{"formula": "cubic La2ZnSi", "sg": "Fm-3m, no. 225", "xc": "DFT (r2SCAN)", "colour CIELAB (L*)": 79, "colour CIELAB (a*)": -2, "colour CIELAB (b*)": -6, "colour CIELAB (C*)": 6}
{"formula": "tetragonal Hf4Co3Al16", "sg": "P4/mmm, no. 123", "xc": "DFT (r2SCAN)", "colour CIELAB (L*)": 78, "colour CIELAB (a*)": 2, "colour CIELAB (b*)": 3, "colour CIELAB (C*)": 3}
{"formula": "tetragonal La3O4Te", "sg": "P4/mmm, no. 123", "xc": "DFT (r2SCAN)", "colour CIELAB (L*)": 29, "colour CIELAB (a*)": 10, "colour CIELAB (b*)": -10, "colour CIELAB (C*)": 14}
{"formula": "hexagonal Sc3Co2NiSn3", "sg": "P-62m, no. 189", "xc": "DFT (r2SCAN)", "colour CIELAB (L*)": 78, "colour CIELAB (a*)": -1, "colour CIELAB (b*)": 4, "colour CIELAB (C*)": 4}
{"formula": "tetragonal Pd6BiTe", "sg": "P4/mmm, no. 123", "xc": "DFT (r2SCAN)", "colour CIELAB (L*)": 83, "colour CIELAB (a*)": 0.00, "colour CIELAB (b*)": 3, "colour CIELAB (C*)": 3}
{"formula": "monoclinic Ac4Rh3", "sg": "C2/m, no. 12", "xc": "DFT (r2SCAN)", "colour CIELAB (L*)": 75, "colour CIELAB (a*)": 0.00, "colour CIELAB (b*)": -1, "colour CIELAB (C*)": 1}
{"formula": "tetragonal LaRh2GaGe", "sg": "I4mm, no. 107", "xc": "DFT (r2SCAN)", "colour CIELAB (L*)": 73, "colour CIELAB (a*)": 2, "colour CIELAB (b*)": -3, "colour CIELAB (C*)": 4}
{"formula": "rhombohedral Ca3Ag7Al2", "sg": "R-3m, no. 166", "xc": "DFT (r2SCAN)", "colour CIELAB (L*)": 90, "colour CIELAB (a*)": 0.00, "colour CIELAB (b*)": 4, "colour CIELAB (C*)": 4}
{"formula": "Cs2KPa2O7", "sg": "I4/mmm", "xc": "DFT (r2SCAN)", "colour CIELAB (L*)": 33, "colour CIELAB (a*)": 2, "colour CIELAB (b*)": 0.00, "colour CIELAB (C*)": 2}
{"formula": "Sr2Au4GaSi3", "sg": "P-4m2", "xc": "DFT (r2SCAN)", "colour CIELAB (L*)": 78, "colour CIELAB (a*)": -1, "colour CIELAB (b*)": 3, "colour CIELAB (C*)": 3}
{"formula": "NaBa2O", "sg": "Cmme", "xc": "r²SCAN+rVV10", "colour CIELAB (L*)": 74, "colour CIELAB (a*)": 6, "colour CIELAB (b*)": 18, "colour CIELAB (C*)": 19}
{"formula": "trigonal ScAg3Zn8", "sg": "P3m1, no. 156", "xc": "DFT (r2SCAN)", "colour CIELAB (L*)": 83, "colour CIELAB (a*)": 1, "colour CIELAB (b*)": 3, "colour CIELAB (C*)": 3}
{"formula": "Pb2BiAuTe2S3", "sg": "Pmmn", "xc": "r²SCAN+rVV10", "colour CIELAB (L*)": 71, "colour CIELAB (a*)": 0.00, "colour CIELAB (b*)": -6, "colour CIELAB (C*)": 6}
{"formula": "tetragonal CaSc4In5", "sg": "P4/mmm, no. 123", "xc": "DFT (r2SCAN)", "colour CIELAB (L*)": 79, "colour CIELAB (a*)": 0.00, "colour CIELAB (b*)": 1, "colour CIELAB (C*)": 1}
{"formula": "orthorhombic Sr6ZnIn5", "sg": "Cmmm, no. 65", "xc": "DFT (r2SCAN)", "colour CIELAB (L*)": 81, "colour CIELAB (a*)": 1, "colour CIELAB (b*)": -3, "colour CIELAB (C*)": 3}
{"formula": "orthorhombic HfNiPdPt", "sg": "Pmmm, no. 47", "xc": "DFT (r2SCAN)", "colour CIELAB (L*)": 82, "colour CIELAB (a*)": 1, "colour CIELAB (b*)": 0.00, "colour CIELAB (C*)": 1}
{"formula": "cubic CeAc2CrO6", "sg": "Fm-3m, no. 225", "xc": "r²SCAN+U", "colour CIELAB (L*)": 47, "colour CIELAB (a*)": 1, "colour CIELAB (b*)": -1, "colour CIELAB (C*)": 1}
{"formula": "orthorhombic Hf2Rh5P", "sg": "Pbam, no. 55", "xc": "DFT (r2SCAN)", "colour CIELAB (L*)": 78, "colour CIELAB (a*)": 0.00, "colour CIELAB (b*)": 1, "colour CIELAB (C*)": 1}
{"formula": "monoclinic TaPd2Au6", "sg": "C2/m, no. 12", "xc": "DFT (r2SCAN)", "colour CIELAB (L*)": 81, "colour CIELAB (a*)": -2, "colour CIELAB (b*)": -5, "colour CIELAB (C*)": 5}
{"formula": "tetragonal NbPd6In", "sg": "P4/mmm, no. 123", "xc": "DFT (r2SCAN)", "colour CIELAB (L*)": 85, "colour CIELAB (a*)": -3, "colour CIELAB (C*)": 4}
{"formula": "tetragonal Pt2NiSn", "sg": "P4/mmm, no. 123", "xc": "DFT (r2SCAN)", "colour CIELAB (L*)": 85, "colour CIELAB (a*)": -2, "colour CIELAB (b*)": 7, "colour CIELAB (C*)": 7}
{"formula": "hexagonal Zr4SbN2S", "sg": "P-6m2, no. 187", "xc": "DFT (r2SCAN)", "colour CIELAB (L*)": 80, "colour CIELAB (a*)": 2, "colour CIELAB (b*)": 5, "colour CIELAB (C*)": 6}
{"formula": "rhombohedral BaRh6Ga12", "sg": "R-3m, no. 166", "xc": "DFT (r2SCAN)", "colour CIELAB (L*)": 76, "colour CIELAB (a*)": 2, "colour CIELAB (b*)": 1, "colour CIELAB (C*)": 2}
{"formula": "hexagonal URh6Si4", "sg": "P-6m2, no. 187", "xc": "DFT (r2SCAN)", "colour CIELAB (L*)": 78, "colour CIELAB (a*)": 2, "colour CIELAB (b*)": 4, "colour CIELAB (C*)": 5}